DFT results

Calculations on the Cu2HgGeS4 (110)/SrSe (100) interface with r2SCAN+rVV10 with HSE06 band edges yield a valence offset (film less substrate) of 0.02 eV and a conduction offset (film less substrate) of -1.84 eV.

Calculations on I-42d MgGeAs2(100) on P63/mmc GaS(0001) with r2SCAN+rVV10 with HSE06 band edges yield a valence offset (film less substrate) of 1.54 eV and a conduction offset (film less substrate) of 0.78 eV.

With r2SCAN+rVV10 with HSE06 band edges, we obtain for Ima2 Sr2In2O5(100) on P63mc BeO(10-10) a valence offset (film less substrate) of 3.71 eV and a conduction offset (film less substrate) of -3.58 eV.

With r2SCAN+rVV10 with HSE06 band edges, we obtain for the WSe2 (0001)/AlWO4 (20-1) interface a valence offset (film less substrate) of 2.11 eV and a conduction offset (film less substrate) of 1.19 eV.

Calculations on C2/m Ga4GeO8(001) on Pbam PbZrO3(001) with r2SCAN+rVV10 with HSE06 band edges yield a valence offset (film less substrate) of -0.86 eV and a conduction offset (film less substrate) of -0.14 eV.

Calculations on the GeS (100)/Li3As (0001) interface with r2SCAN+rVV10 with HSE06 band edges yield a valence offset (film less substrate) of -1.07 eV and a conduction offset (film less substrate) of -0.467 eV.

With r2SCAN+rVV10 with HSE06 band edges, we obtain for the YPtSb (110)/CdZnTe2 (100) [zincblende (110)] interface a valence offset (film less substrate) of 1.66 eV and a conduction offset (film less substrate) of 0.77 eV.

Calculations on the cubic CdSe (110)/Te (10-10) interface with r2SCAN+rVV10 with HSE06 band edges yield a valence offset (film less substrate) of -0.85 eV and a conduction offset (film less substrate) of 0.13 eV.

With r2SCAN+rVV10 with HSE06 band edges, we obtain for the Zr3GeO8 (001)/SbI3 (10-11) interface a valence offset (film less substrate) of -2.74 eV and a conduction offset (film less substrate) of 0.79 eV.

Calculations on P-3m1 CaMg2As2(10-11) on I4/mmm Bi2O2Te(103) with r2SCAN+rVV10 with HSE06 band edges yield a valence offset (film less substrate) of 0.17 eV.

With r2SCAN+rVV10 with HSE06 band edges, we obtain for the FeBO3 (0001)/K2Pt (111) interface a valence offset (film less substrate) of -2.53 eV and a conduction offset (film less substrate) of -0.625 eV.

With r2SCAN+rVV10 with HSE06 band edges, we obtain for Fd-3m Ca2Ta2O7(100) on P42/nmc ZrO2(001) a valence offset (film less substrate) of 3.01 eV and a conduction offset (film less substrate) of 1.03 eV.

With r2SCAN+rVV10 with HSE06 band edges, we obtain for I4/m Ga2Te5(100) on I4/mmm La2O2Te(101) a valence offset (film less substrate) of -1.29 eV and a conduction offset (film less substrate) of -2.41 eV.

Calculations on the SrBi2O4 (100)/KYS2 (10-14) interface with r2SCAN+rVV10 with HSE06 band edges yield a valence offset (film less substrate) of -0.60 eV and a conduction offset (film less substrate) of -0.32 eV.

Calculations on Immm CsO(011) on Fm-3m MgS(100) with r2SCAN+rVV10 with HSE06 band edges yield a valence offset (film less substrate) of 2.99 eV and a conduction offset (film less substrate) of 2.39 eV.

Calculations on the ScPtSb (100)/AgInO2 (01-12) interface with r2SCAN+rVV10 with HSE06 band edges yield a valence offset (film less substrate) of 1.87 eV and a conduction offset (film less substrate) of 1.03 eV.

With hybrid DFT (HSE06), we obtain for P-4m2 InGaAs2(100) [zincblende (110)] on F-43m ZnSe(110) (remark: not checked against measurements) a valence offset (film less substrate) of 1.11 eV and a conduction offset (film less substrate) of -0.65 eV.

Calculations on the La2O2Se (0001)/Ta3N5 (023) interface with r2SCAN+rVV10 with HSE06 band edges yield a valence offset (film less substrate) of -0.103 eV and a conduction offset (film less substrate) of 0.923 eV.

With r2SCAN+rVV10 with HSE06 band edges, we obtain for the ZnTe (110)/InGaSb2 (112) [zincblende (110)] interface (remark: not checked against measurements) a valence offset (film less substrate) of -0.76 eV and a conduction offset (film less substrate) of 1.16 eV.

With r2SCAN+rVV10, we obtain for the InP (110)/AlInAs2 (100) [zincblende (110)] interface (remark: not checked against measurements) a valence offset (film less substrate) of -0.24 eV and a conduction offset (film less substrate) of -0.32 eV.

Calculations on the PbS (100)/TlBiS2 (10-14) interface with r2SCAN+rVV10 with HSE06 band edges yield a valence offset (film less substrate) of 0.0509 eV and a conduction offset (film less substrate) of 0.0976 eV.

With r2SCAN+rVV10 with HSE06 band edges, we obtain for the RbAlF4 (100)/Ag2ZnSiS4 (010) interface a valence offset (film less substrate) of -4.77 eV and a conduction offset (film less substrate) of 1.91 eV.

Calculations on the Cu2O (110)/CsBr (110) interface with r2SCAN+rVV10 with HSE06 band edges yield a valence offset (film less substrate) of 2.34 eV and a conduction offset (film less substrate) of -1.27 eV.

Calculations on the K2Se3 (110)/RbHoSe2 (0001) interface with r2SCAN+rVV10 with HSE06 band edges (remark: 4f levels left out) yield a valence offset (film less substrate) of -0.71 eV and a conduction offset (film less substrate) of -1.79 eV.

With r2SCAN+rVV10 with HSE06 band edges, we obtain for the SrHCl (001)/As2Te3 (100) interface a valence offset (film less substrate) of -2.03 eV and a conduction offset (film less substrate) of 2.34 eV.

With r2SCAN+rVV10 with HSE06 band edges, we obtain for the hexagonal CdS (11-20)/K3As (0001) interface a valence offset (film less substrate) of -1.79 eV and a conduction offset (film less substrate) of -0.332 eV.

Calculations on Fm-3m Na2S(110) on P42/mnm SnO2(110), fit 3 with r2SCAN+rVV10 with HSE06 band edges yield a valence offset (film less substrate) of 1.63 eV and a conduction offset (film less substrate) of 2.36 eV.

Calculations on the InAs (110)/ZnGa2O4 (110) interface with r2SCAN+rVV10 with HSE06 band edges yield a valence offset (film less substrate) of 2.95 eV and a conduction offset (film less substrate) of -1.18 eV.

With r2SCAN+rVV10 with HSE06 band edges, we obtain for P2/c InTaO4(110) on R-3 MgTiO3(10-14) a valence offset (film less substrate) of 0.592 eV and a conduction offset (film less substrate) of 0.685 eV.

Calculations on the Cu2ZnSiS4 (010)/Bi2Se3O10 (110) interface with r2SCAN+rVV10 with HSE06 band edges yield a valence offset (film less substrate) of 3.00 eV.

Calculations on P42/nmc ZrO2(001) on Fd-3m Ge(100) with r2SCAN+rVV10 with HSE06 band edges yield a valence offset (film less substrate) of -4.45 eV and a conduction offset (film less substrate) of 0.57 eV. In experiments on the interface of Ge with ZrO2, the valence band offset is 3.22 eV (Ge's edge is the higher, film, ultrathin interfacial GeOx or Zr-O-Ge bonding, synchrotron photoemission) and the conduction band offset is 1.79 eV (ZrO2's edge is the higher, PLD film, XPS).

With r2SCAN+rVV10 with HSE06 band edges, we obtain for P-3m1 ZrS2(0001) on C2/c GdNbO4(22-1) (remark: 4f levels left out) a valence offset (film less substrate) of 1.52 eV and a conduction offset (film less substrate) of -2.00 eV.